DFT results

Zr3N4 (space group I4132), interstitial He by r2SCAN => binding energy of one added He atom -0.59 eV, volume that one added He atom takes up 1.8 Å³, change of the cell's net moment with one He atom added 0.00 μB